formula & space group & method & mean atomic volume [A^3/atom] \\
\hline
Sr2Pt3Zn6 & P-62m & PBEsol & 19.2 \\